Computed values

Calculations on ZrTeS2 (Pm) with r2SCAN+D3(BJ) yield a unit cell volume of 192.3 Å³ and a number of atoms in the cell of 8. With PBEsol, we obtain for ZnSc2Ta3 (P4/mmm) a unit cell volume (6 atoms) of 109.1 Å³. Calculations on Pb8InRb5 (R-3m) with r2SCAN+rVV10 yield a unit cell volume (hexagonal axes, Z = 3) of 1633 Å³. With HSE06, we obtain for MgSiAs2 (Pna21) a unit cell volume (16 atoms) of 376.5 Å³. With MACE-MPA-0 (machine-learned potential), we obtain for Rh7PdMo (Imm2) a unit cell volume of 260.9 Å³ and a number of formula units Z of 2. Calculations on MoTaGe2Si2 (I41md) with MACE-MPA-0 (machine-learned potential) yield a unit cell volume of 354.2 Å³ and a number of atoms in the cell of 24. With r2SCAN, we obtain for Pt8Sc (I4/mmm) a unit cell volume (18 atoms) of 278.6 Å³. Calculations on Ti2CSn MAX phase with r2SCAN yield a unit cell volume of 119.1 Å³, a number of atoms in the cell of 8 and a volume per atom of 14.88 Å³. Calculations on In2Au3Zr2 (R-3m) with HSE06 yield a unit cell volume (hexagonal axes, Z = 3) of 451.6 Å³. Calculations on ZnMg3Se2Te2 (Amm2) with r2SCAN yield a unit cell volume (16 atoms) of 460.4 Å³ and a volume per atom of 28.77 Å³. Calculations on IrReV2 (Fm-3m) with r2SCAN yield a unit cell volume (Z = 4) of 221.4 Å³ and a volume per atom of 13.84 Å³. Calculations on RbSbBrF3 (P-1) with r2SCAN yield a unit cell volume (Z = 2) of 270.4 Å³ and a volume per atom of 22.53 Å³. With PBEsol, we obtain for HgSnSe (P3m1) a unit cell volume of 79.20 Å³ and a number of formula units Z of 1. Calculations on B11 AuTi (P4/nmm) with PBEsol yield a unit cell volume of 65.61 Å³ and a number of formula units Z of 2. With rMS-RPBEl, we obtain for BiTiCaNaO6 (F-43m) a unit cell volume (Z = 4) of 525.4 Å³ and a volume per atom of 13.13 Å³. With r2SCAN, we obtain for Cu3RuNi2Co (Imm2) a unit cell volume of 161.5 Å³ and a number of atoms in the cell of 14. With LDA, we obtain for NbFeLiO4 (Imma) a unit cell volume of 299.4 Å³ and a number of formula units Z of 4. Calculations on Ba2IrAl (R3m) with rev-vdW-DF2 yield a unit cell volume (hexagonal axes) of 434.3 Å³ and a number of atoms in the cell of 12. Calculations on Nb3Ga3N8 (Pm) with PBE yield a unit cell volume (Z = 1) of 200.1 Å³. With WC, we obtain for SnO2 (Fd-3m) a unit cell volume of 699.5 Å³, a number of atoms in the cell of 24 and a volume per atom of 29.15 Å³. Calculations on PbHfZr2Ba4O12 (I4/mmm) with PBEsol yield a unit cell volume (Z = 2) of 590.2 Å³. With PET-OMat-S (machine-learned potential), we obtain for wurtzite MgTe a unit cell volume of 138.1 Å³ and a number of formula units Z of 2. Calculations on BaO (P42/mnm) with HSE06 yield a unit cell volume of 217.0 Å³, a number of atoms in the cell of 8 and a volume per atom of 27.12 Å³. With PBEsol, we obtain for K5PtAgO2 (P4/mmm) a unit cell volume of 257.3 Å³, a number of atoms in the cell of 9 and a volume per atom of 28.58 Å³. With HSE06, we obtain for InZnAsSe (Pmn21) a unit cell volume of 207.0 Å³ and a number of atoms in the cell of 8. With revTPSS, we obtain for CsIO3 (R3m) a unit cell volume (hexagonal axes) of 312.1 Å³, a number of atoms in the cell of 15 and a volume per atom of 20.81 Å³. Calculations on Sc2K2Se3S (P21/m) with r2SCAN+rVV10 yield a unit cell volume of 398.6 Å³, a number of formula units Z of 2 and a volume per atom of 24.91 Å³. Calculations on NiMo9Si6 (Cm) with r2SCAN+rVV10 yield a unit cell volume of 445.4 Å³, a number of formula units Z of 2 and a volume per atom of 13.92 Å³. Calculations on α-MnS (Fm-3m) with HSE06 yield a unit cell volume (Z = 4) of 141.0 Å³ and a volume per atom of 17.63 Å³. With PBEsol, we obtain for Ni4Co8PdPt3 (P3m1) a unit cell volume (16 atoms) of 189.4 Å³. Calculations on BiRbS2 (R-3m) with HSEsol yield a unit cell volume (hexagonal axes) of 333.0 Å³, a number of atoms in the cell of 12 and a volume per atom of 27.75 Å³. With r2SCAN, we obtain for GaAuNa (P-62m) a unit cell volume of 176.4 Å³ and a number of atoms in the cell of 9.